First-principles data

Formula; Space group; Method; Result
Sc6Ga2C; Fm-3m; LDA; cell volume V (36 atoms) 650.9 Å³
Lu2S3; P21/m; vdW-DF2; volume of the conventional unit cell (10 atoms) 260.0 Å³
Y2ScN2; Cm; r²SCAN; "volume of the unit cell 340.3 Å³; number of atoms in the cell 20"
Ti2S3Te; P3m1; rVV10; cell volume (6 atoms) 129.7 Å³
Y4GaPS2; P2/m; r2SCAN+SOC; "volume of the conventional unit cell 182.8 Å³; number of formula units Z 1; volume per atom 22.85 Å³"
Rb2ZnCdOSe2; Cm; GGA-PBEsol; "unit-cell volume 349.7 Å³; number of formula units Z 2"
Sc2OS2; Cmc21; r2SCAN+D3(BJ); "unit cell volume 323.0 Å³; number of formula units Z 4"
Cs3HgCd2Br9; P-3m1; r2SCAN+rVV10; "volume of the unit cell 502.6 Å³; number of formula units Z 1; volume per atom 33.51 Å³"
ZrCuAg2; I4/mmm; BEEF-vdW; "unit cell volume (Z = 2) 143.9 Å³; volume per atom 17.98 Å³"
Cs6OTe2; P-3m1; optPBE-vdW; "volume of the unit cell 392.1 Å³; number of atoms in the cell 9"
ZnSiO3; R3c; r²SCAN; "unit cell volume (hexagonal axes) 251.2 Å³; number of atoms in the cell 30"
Sn2S3Te; Pm; rVV10; "cell volume V 157.2 Å³; number of formula units Z 1; volume per atom 26.20 Å³"